{"compound": "BaBiRuO6", "space_group": "P312, trigonal", "method": "r2SCAN meta-GGA", "elastic stiffness constant C11 [GPa]": 175, "elastic stiffness constant C12 [GPa]": 97.5, "elastic stiffness constant C13 [GPa]": 51.4, "elastic stiffness constant C33 [GPa]": 92.6, "elastic stiffness constant C44 [GPa]": 32.3, "elastic stiffness constant C15 [GPa]": -13.8}
{"compound": "thortveitite-type manganese pyrophosphate", "method": "r²SCAN+U", "elastic stiffness constant C44 [GPa]": 77.2, "elastic stiffness constant C55 [GPa]": 61.9, "elastic stiffness constant C66 [GPa]": 33.3, "elastic stiffness constant C15 [GPa]": 4.3, "elastic stiffness constant C25 [GPa]": 23.5, "elastic stiffness constant C35 [GPa]": 12.8}